Computed values

crystal, space group, case, functional, remark, result
TiNb2Ge, "Cmcm, #63", -, PBEsol+DMFT, -, largest screened d-shell local moment in the paramagnetic phase 0.123 μB; instantaneous d-shell moment (maximum over sites) 1.752 μB; mass enhancement m*/m 1.143
Ta3TiC4, I4/mmm, "(100) surface, 4.4 Å film", PBEsol+DMFT, -, largest screened d-shell local moment in the paramagnetic phase 0.139 μB; instantaneous d-shell moment (maximum over sites) 1.520 μB; mass enhancement m*/m 1.044
La4Ni8AgPtSb6, I-42m, -, PBEsol+DMFT, -, largest screened d-shell local moment in the paramagnetic phase 0.084 μB; instantaneous d-shell moment (maximum over sites) 0.973 μB; mass enhancement m*/m 1.266
Al3Rh2, P-3m1, -, PBEsol+DMFT, -, largest screened d-shell local moment in the paramagnetic phase 0.010 μB; instantaneous d-shell moment (maximum over sites) 1.095 μB; mass enhancement m*/m 1.044
CrF6MgRb, P312, "K at the Rb position, 25% K", PBEsol+DMFT, -, largest screened d-shell local moment in the paramagnetic phase 2.931 μB; instantaneous d-shell moment (maximum over sites) 3.012 μB
TiAgZnAl, "Pmmm, #47", -, PBEsol+DMFT, -, largest screened d-shell local moment in the paramagnetic phase 0.344 μB; instantaneous d-shell moment (maximum over sites) 1.753 μB; mass enhancement m*/m 1.254
TiVMo2N2, "Amm2, #38", -, PBEsol+DMFT, -, largest screened d-shell local moment in the paramagnetic phase 0.152 μB; instantaneous d-shell moment (maximum over sites) 1.781 μB; mass enhancement m*/m 1.196
FeIr3Pd3, "Cm, #8", -, PBEsol+DMFT, not the ground state, largest screened d-shell local moment in the paramagnetic phase 2.459 μB; instantaneous d-shell moment (maximum over sites) 2.736 μB